| compound | space group | theory | result |
|---|---|---|---|
| LN-type zinc metastannate | - | DFT (PBE) | unit cell volume (hexagonal axes, 30 atoms) 352.0 Å³ |
| VW2MoSi8 | Cmmm | PET-OMat-S (machine-learned potential) | cell volume V (24 atoms) 323.5 Å³ |
| SrCaZrPbO6 | R3 | r2SCAN+rVV10 | unit cell volume (hexagonal axes) 417.1 Å³; number of atoms in the cell 30 |
| Ta6Zn2GaAl3 | C2 | SevenNet-0 (machine-learned potential) | volume of the unit cell 396.4 Å³; number of formula units Z 2; volume per atom 16.52 Å³ |
| C13H23N3O3 | P1 | r2SCAN+rVV10 | volume of the conventional unit cell 344.8 Å³; number of formula units Z 1 |
| TiNiGe2 | Pmn2_1 | DFT (PBEsol) | unit cell volume (Z = 2) 114.5 Å³ |
| RuCu2Al6 | P-3m1 | DFT (PBEsol) | volume of the conventional unit cell 144.1 Å³; number of atoms in the cell 9 |
| SnC3Si8 | Cm | DFT (PBE) | cell volume (24 atoms) 412.2 Å³; volume per atom 17.18 Å³ |
| YScAg | I4mm | OFR2 | unit cell volume (6 atoms) 143.0 Å³ |
| Mn2VGa | P4/mmm | r2SCAN meta-GGA | cell volume V (Z = 1) 56.28 Å³ |
| Sc2Zn3In | R-3m | DFT (PBE) | unit cell volume (hexagonal axes, Z = 9) 1005 Å³ |
| Ag2ZrBr6 | P-31m | r2SCAN+rVV10 | cell volume 249.3 Å³; number of formula units Z 1 |
| CaZnO2 | Pmmn | MACE-MPA-0 (machine-learned potential) | unit cell volume 96.94 Å³; number of atoms in the cell 8 |
| FrScF4 | Cmcm | r2SCAN meta-GGA | unit cell volume (24 atoms) 485.8 Å³ |
| Sc2Mg2HgCd3 | R3m | DFT (PBEsol) | conventional cell volume (hexagonal axes) 486.0 Å³; number of formula units Z 3 |
| YCuGa5 | P4/mmm | mBEEF | conventional cell volume 123.7 Å³; number of atoms in the cell 7; volume per atom 17.67 Å³ |
| Na2CePuS4 | P2/m | r2SCAN meta-GGA | unit cell volume (8 atoms) 195.0 Å³ |
| Cr3TlB4 | Pmmm | DFT-LDA | volume of the conventional unit cell 75.56 Å³; number of atoms in the cell 8 |
| Ti4VGe3 | I4/mcm | r2SCAN meta-GGA | unit cell volume (32 atoms) 491.3 Å³; volume per atom 15.35 Å³ |
| Pt13In9 | C2/m | r2SCAN meta-GGA | unit cell volume (Z = 2) 778.4 Å³; volume per atom 17.69 Å³ |
| Ge3Si4C5 | P3m1 | MACE-MPA-0 (machine-learned potential) | cell volume V (Z = 1) 151.4 Å³ |
| Ru5Rh2 | C2/m | DFT (PBEsol) | unit cell volume 187.6 Å³; number of atoms in the cell 14 |
| cubic lithium sulfide | - | PBEsol+D3(BJ) | conventional cell volume (Z = 4) 174.6 Å³ |
| WMo2CoRu | Fmm2 | SOGGA11 | conventional cell volume 290.1 Å³; number of atoms in the cell 20; volume per atom 14.50 Å³ |